First-principles data

| Compound | Symmetry | System | Theory | Result |
|---|---|---|---|---|
| Ba2Ge2AsP3 | C2 | -0.8% uniaxial strain along [001] | HSE06 | first-shell P bond distance (max.) 2.338 angstrom; average transverse strain 0.310 % |
| Ti4PAsBiSb | P2/m | +3% biaxial strain in the (001) plane | r²SCAN | first-shell P bond distance (max.) 2.465 angstrom; out-of-plane strain ε$_{⊥}$ for the (001) orientation -2.736 % |